First-principles data

[SOGGA] Ga4NP2Sb in P3m1: mean density of states in a window of roughly ±0.2 eV centred on EF = 0.125 states/eV per atom
[r²SCAN] CeScSi-type GdTiGe: abs(CQ) for Ti = 4.02 MHz, highest NQR transition frequency for Ti = 0.855 MHz, electric field gradient Vzz at Ge = 0.41 ×10²¹ V/m², Ge quadrupolar asymmetry parameter ηQ = 0.00, abs(CQ) for Ge = 1.94 MHz, highest NQR transition frequency for Ge = 0.324 MHz
[r2SCAN+rVV10] C2H10Ce2F10N2 in C2/c: E_above_hull = 97 meV per atom, cohesive energy of the solid = 4.54 eV/atom, calculated density = 3.68 g/cm^3
[HSE06 with spin–orbit coupling] In0.5625Al0.1875Ga0.25P/GaAs0.875P0.125 on GaAs(110): conduction band offset of GaAs0.875P0.125 with respect to In0.5625Al0.1875Ga0.25P = -0.197 eV, valence band offset of In0.5625Al0.1875Ga0.25P with respect to GaAs0.875P0.125 = -0.502 eV, calculated bandgap of In0.5625Al0.1875Ga0.25P = 2.085 eV, calculated bandgap of GaAs0.875P0.125 = 1.387 eV
[r²SCAN] Ag2Zn4Al3 in P3m1: reflectance (λ = 450 nm) = 87 %, reflectance (λ = 550 nm) = 88 %, reflectance (λ = 633 nm) = 88 %, reflectance (λ = 650 nm) = 88 %
[PBEsol] AuNi2Zn in I-4m2: single-crystal elastic constant C13 = 165.5 GPa, single-crystal elastic constant C33 = 230.1 GPa, single-crystal elastic constant C44 = 78.32 GPa, Voigt-Reuss-Hill Poisson ratio ν_VRH = 0.363, longitudinal wave velocity of the polycrystalline aggregate = 4.578 km s⁻¹, transverse sound velocity vt of the polycrystalline aggregate = 2.124 km s⁻¹
[r²SCAN] Pd6PtGa2 in Fmmm: lightness in the CIE L*a*b* color space = 82, colour parameter a* = 2, b* = 5, chroma C* = 5
[the RPA on the volume (on r2SCAN's orbitals)] Th3Bi2N2 in C2/m: RPA atomic volume = 25.21 Å3/atom
[r2SCAN+rVV10] BiZn2Mn2GaTe4 in Pmn21: calculated density = 5.72 g/cm^3, E_compound − E_competing phases = 57 meV per atom, cohesive energy of the solid = 2.98 eV/atom
[r²SCAN] MnFe3Al4 in I4/mmm: shear modulus of elasticity = 57 GPa, elastic modulus = 147 GPa
[r2SCAN+U] MnTiSb2O8 in Cmmm: E_above_hull = 23 meV per atom, calculated density = 5.73 g/cm^3, formation energy with SOC = -2.139 eV/atom
[r²SCAN] Pd9Te4 in P21/c: E_form = -0.32 eV/atom
[r²SCAN] ordered LaPt2Sn0.5Ge1.5 in P-4m2: E_form = -1.00 eV/atom
[r2SCAN+rVV10] C7H16N2O4S in P-1: E_form = -0.39 eV/atom
[r2SCAN+rVV10 with HSE06 band edges] tetragonal ZnSiAs2(101)/tetragonal GeO2(110) heterojunction: valence band offset of ZnSiAs2 with respect to GeO2 = 3.23 eV, conduction band offset of ZnSiAs2 with respect to GeO2 = 1.18 eV
[r2SCAN+rVV10] Ta4OTe9I4 in C2/c: hole effective mass at 9 degrees from the direction perpendicular to the ab plane = 0.68 m_e, hole mass along the b-axis = 4.5 m_e, hole effective mass mh* at 9° from [100] = 6.8 m_e
[r²SCAN] MoNi2Si3 in Pmc21: lightness in the CIE L*a*b* color space = 74, colour parameter a* = 0.00, b* = 3, chroma C* = 3
[HSE06+D3] ordered In0.75Ga0.25Se0.75S0.25 in Pmc21, nanosheet, 2-layer-thick film: calculated Eg^dir = 2.031 eV
[HSE06] melt-quenched amorphous O0.6La0.2Al0.2, W incorporated on the Al site (W(Al)), mean value for the sites sampled (remark: this method missed its lab check; a learned potential made the glass): vertical charge transition level above the VBM, charge 0 to -1 = 5.26 eV, energy separation from the vertical 0 → -1 level up to the conduction band edge = 0.01 eV, vertical charge transition level above the VBM, charge -1 to 0 = 2.98 eV, energy separation from the vertical -1 → 0 level up to the conduction band edge = 2.28 eV
[PBEsol] L12 PtCo3: E_form = -0.04 eV/atom
[TM] K2Cu3Ge5O14 in P-1, neutral O vacancy (V(O)) (site 1 of 7), 48-site supercell (remark: doubtful): net spin magnetic moment per cell = 2 μB, maximum site-projected spin moment = 0.638 μB
[r2SCAN with spin–orbit coupling] CaSn2Se3 in Immm, hole transport (remark: The undoped crystal's own electrons and holes change the coefficient by 10 μV/K or more up to 10¹⁹ per cm³ at 900 K, and the second set's often at heavier doping and lower temperature too. Those values hang on the gap, and on giving electrons and holes the same relaxation time. r2SCAN usually makes a gap too narrow. HSE06 gives these bands a gap of 0.72 eV): thermopower at 900 K for a doping level of 1e+18 cm⁻³ = 167 μV/K, thermopower at 900 K for a doping level of 1e+19 cm⁻³ = 317 μV/K, thermopower at 900 K for a doping level of 1e+20 cm⁻³ = 183 μV/K, thermopower at 900 K for a doping level of 1e+21 cm⁻³ = 100 μV/K
[r2SCAN shifted to the HSE06 gap with spin–orbit coupling] Na4PbSi2Se6 in C2: refractive index at 589 nm normal to the ab plane = 2.58, nb(589 nm) = 2.76, refractive index na at 589 nm = 2.77
[r2SCAN shifted to the HSE06 gap] Ac2BrF5 in Immm: refractive index extrapolated to infinite wavelength = 1.66, ε∞ = 2.74, optical constant n at 589 nm = 1.67, Δn (long-wavelength limit) = 0.055, birefringence at 589 nm = 0.060, νd = 57
[r²SCAN] YNi2As2 in I4/mmm: absorptive part of the interband relative permittivity at 0.5 eV = 35, absorptive part of the interband relative permittivity at 0.75 eV = 46, absorptive part of the interband relative permittivity at 1 eV = 35, absorptive part of the interband relative permittivity at 1.25 eV = 26, absorptive part of the interband relative permittivity at 1.5 eV = 18, absorptive part of the interband relative permittivity at 2 eV = 15
[HSE06] Sr2MnScO6 in Fm-3m: highest Mn on-site moment magnitude within atom-centered spheres = 2.51 μB, highest O on-site moment magnitude within atom-centered spheres = 0.19 μB
[r2SCAN+U] Na2V(CO3)(SO4) in P21/m: Curie-Weiss temperature θCW = -7.2 K
[vdW-DF-cx] MoRuAl4 in Cmmm, (010) surface, 16.9 Å film (remark: doubtful: it includes the strain energy of another functional's geometry): surface energy = 1.36 J/m^2
[rVV10] C8H24Cl2AuN4O8 in P-1: average volume per atom = 9.1 Å3/atom
[r²SCAN] VW3Mo8 in Immm: shortest Mo–Mo bond length = 2.71 angstrom, V–Mo nearest-neighbor distance = 2.71 angstrom, W–Mo nearest-neighbor distance = 2.71 angstrom
[r2SCAN with HSE06 band edges] LaCuSe2 in P21/c, Zr on La's site, in the growth that favours it most (remark: further charges may be stable): E_f(q = +1, EF = E_VBM) = 0.36 eV, E_f(q = -1, EF = E_VBM) = 3.49 eV
[r²SCAN] LaScGe in P4/nmm: magnetic moment per atom = 0.58 μB per atom